## ZrO2 [Pnma], at 600 K
r2SCAN results
cubic anharmonic force as a percentage of the harmonic force at classical thermal displacements: 18
4ph percentage of the scattering rate of heat-carrying modes: 6
percentage contribution of tunneling to thermal conductivity: 8

## La2O2(O2) [No. 12], at 300 K
r2SCAN results
cubic anharmonic force as a percentage of the harmonic force at classical thermal displacements: 17
percentage contribution of tunneling to thermal conductivity: 3

## MnP-type NiGe, at 600 K
r2SCAN results
cubic anharmonic force as a percentage of the harmonic force at classical thermal displacements: 28
4ph percentage of the scattering rate of heat-carrying modes: 12
percentage contribution of tunneling to thermal conductivity: 8

## double perovskite Ca2ScTaO6, at 600 K
r2SCAN results
cubic anharmonic force as a percentage of the harmonic force at classical thermal displacements: 21
4ph percentage of the scattering rate of heat-carrying modes: 14
percentage contribution of tunneling to thermal conductivity: 29

## alumotantite (AlTaO4), at 600 K
r2SCAN results
cubic anharmonic force as a percentage of the harmonic force at classical thermal displacements: 18
4ph percentage of the scattering rate of heat-carrying modes: 8
percentage contribution of tunneling to thermal conductivity: 18

## LiBa2ReN4 [No. 11], at 300 K
r2SCAN results
cubic anharmonic force as a percentage of the harmonic force at classical thermal displacements: 15
4ph percentage of the scattering rate of heat-carrying modes: 9
percentage contribution of tunneling to thermal conductivity: 5

## Ba2SrSeO6 [Fm-3m], at 600 K
r2SCAN results
cubic anharmonic force as a percentage of the harmonic force at classical thermal displacements: 17
4ph percentage of the scattering rate of heat-carrying modes: 31
percentage contribution of tunneling to thermal conductivity: 20

## LaAcO2Te [No. 107], at 600 K
r2SCAN results
cubic anharmonic force as a percentage of the harmonic force at classical thermal displacements: 21
4ph percentage of the scattering rate of heat-carrying modes: 18
percentage contribution of tunneling to thermal conductivity: 5